GGA-PBEsol gives CsYMnBr6 (cesium yttrium manganese bromide) [P312] a unit cell volume (9 atoms) of 343.8 Å³ and a volume per atom of 38.20 Å³.

r²SCAN predicts that AgCoP (silver cobalt phosphide) [P4/nmm] has a unit cell volume of 83.76 Å³ and a number of formula units Z of 2.

r²SCAN predicts that V5Si4 (vanadium silicide) [Pnma] has a unit cell volume of 474.8 Å³ and a number of atoms in the cell of 36.

WC gives diamond cubic tin a unit cell volume (8 atoms) of 283.5 Å³.

GFN1-xTB (tight binding) gives MoCo3Si5 (molybdenum cobalt silicide) [P3m1] a unit cell volume of 129.5 Å³ and a number of atoms in the cell of 9.

GGA-PBE predicts that HfSi5N8 [Pm] has a unit cell volume (14 atoms) of 163.0 Å³.

PET-MAD-S 1.6 (machine-learned potential) predicts that sodium thioantimonate [I-43m] has a unit cell volume of 366.2 Å³ and a number of formula units Z of 2.

GGA-PBEsol predicts that LiSr2AgP2 (lithium strontium silver phosphide) [Pmmn] has a unit cell volume of 264.6 Å³, a number of atoms in the cell of 12 and a volume per atom of 22.05 Å³.

r2SCAN+rVV10 predicts that TlLaMgTeO6 [P4/nmm] has a unit cell volume (20 atoms) of 254.2 Å³.

rev-vdW-DF2 predicts that Fe3PbSn2 intermetallic [P6/mmm] (remark: not the ground state) has a unit cell volume (6 atoms) of 108.4 Å³.

rev-vdW-DF2 gives TiWAl intermetallic [I4mm] a unit cell volume of 95.13 Å³ and a number of formula units Z of 2.

r²SCAN predicts that ScZrTaO6 (scandium zirconium tantalum oxide) [P42nm] has a unit cell volume (18 atoms) of 220.3 Å³.

r²SCAN gives La3YSi4 [Amm2] a unit cell volume of 398.6 Å³ and a number of formula units Z of 2.

r2SCAN+rVV10 gives MgWO4 [Pbcn] a unit cell volume (24 atoms) of 251.5 Å³.

PET-MAD-S 1.6 (machine-learned potential) predicts that D022 tantalum trialuminide has a unit cell volume of 124.9 Å³, a number of formula units Z of 2 and a volume per atom of 15.61 Å³.

r²SCAN gives Ca2RhPt3Sn4 intermetallic [P-4m2] a unit cell volume (Z = 1) of 218.4 Å³.